With r2SCAN+D4, we obtain for orthoferrite ytterbium ferrite a spin moment at the Yb site of 0.90 μB and a spin moment at the Fe site of 3.76 μB.